First-principles data

Formula & Symmetry & Theory & Result \\
\hline
SnMg₂O₄ & Pbam & DFT (PBEsol) & unit cell volume (Z = 2) 156.2 Å³ \\
beta-FeB & - & DFT (PBEsol) & cell volume V 62.47 Å³; number of formula units Z 4; volume per atom 7.808 Å³ \\
Pd₅PaTh₂ & Amm2 & r2SCAN meta-GGA & volume of the unit cell (16 atoms) 341.4 Å³ \\
Co₄BaO₈ & C2/m & r2SCAN meta-GGA & conventional cell volume (Z = 2) 254.8 Å³; volume per atom 9.800 Å³ \\
ordered HoGe₀.₂₅Si₀.₇₅ & Pmm2 & r2SCAN meta-GGA & unit-cell volume 171.2 Å³; number of atoms in the cell 8; volume per atom 21.40 Å³ \\
Ga₃YN₄ & Cmmm & PET-MAD-S 1.6 (machine-learned potential) & unit cell volume (16 atoms) 171.5 Å³ \\
MgNiSi3 & Cmmm & r2SCAN meta-GGA & unit cell volume (20 atoms) 305.4 Å³ \\
ZrEuS₃ & Pnma & r2SCAN meta-GGA & volume of the conventional unit cell (20 atoms) 443.2 Å³ \\
AuCuK₂Cl₆ & P2₁/c & HSEsol & cell volume V 525.2 Å³; number of atoms in the cell 20 \\
BiRhSr & P2₁/m & r2SCAN+SOC & unit cell volume (Z = 2) 180.2 Å³ \\
ZnLiRbO₂ & I4̄m2 & PBEsol+D3 & volume of the unit cell 135.3 Å³; number of atoms in the cell 10 \\
SnRb₂Te₄ & C2/m & r2SCAN+rVV10 & conventional cell volume (28 atoms) 1190 Å³ \\
GeIn₄STe₆ & P3̄m1 & r2SCAN+rVV10 & unit-cell volume (Z = 1) 353.7 Å³; volume per atom 29.48 Å³ \\
Zr₂PbBaO₆ & Pmm2 & SevenNet-0 (machine-learned potential) & cell volume V (10 atoms) 153.7 Å³ \\
MoW & Cmm2 & DFT (PBEsol) & conventional cell volume 186.5 Å³; number of formula units Z 6; volume per atom 15.54 Å³ \\
Zr3VO8 & Pm-3m & DFT (PBEsol) & volume of the unit cell 123.9 Å³; number of atoms in the cell 12 \\